{"formula": "I4/mcm V5Si3 (100)/Im-3m W (100) interface, fit 3", "xc": "r²SCAN+rVV10", "work of separation [J/m²]": 7.25, "shortest distance across [Å]": 2.56, "contact potential [eV]": -0.614}
{"formula": "Fm-3m ZrC (100)/Fm-3m CdO (100) interface", "xc": "r²SCAN+rVV10", "remark": "this method failed a lab check: work of separation", "work of separation [J/m²]": 2.70}
{"formula": "Im-3m Na (110)/P6/mmm HfB2 (11-20) interface, fit 3", "xc": "r²SCAN+rVV10", "work of separation [J/m²]": 1.73, "shortest distance across [Å]": 2.68, "contact potential [eV]": -1.59}
{"formula": "C2/m Ti8Se3 (20-1)/Fm-3m Cu (100) interface, fit 2", "xc": "r²SCAN+rVV10", "work of separation [J/m²]": 3.53, "shortest distance across [Å]": 2.47, "contact potential [eV]": -0.898}
{"formula": "Fm-3m RbF (100)/Fm-3m PbSe (100) interface", "xc": "r²SCAN+rVV10", "work of separation [J/m²]": 0.281, "shortest distance across [Å]": 2.48, "interface dipole [eV]": -1.29}
{"formula": "R-3m Bi2Te3 (0001)/Fd-3m Si (110) interface, fit 2", "xc": "r²SCAN+rVV10", "work of separation [J/m²]": 0.727, "shortest distance across [Å]": 2.51, "interface dipole [eV]": 0.182}
{"formula": "Fm-3m HfN (100)/P42/nmc Zn3P2 (001) interface", "xc": "r²SCAN+rVV10", "remark": "this method failed a lab check: work of separation", "work of separation [J/m²]": 1.34}
{"formula": "Ibam Ba2ZnBi2 (010)/Fm-3m SrO (100) interface", "xc": "r²SCAN+rVV10", "work of separation [J/m²]": 0.58, "shortest distance across [Å]": 2.77, "interface dipole [eV]": 1.11}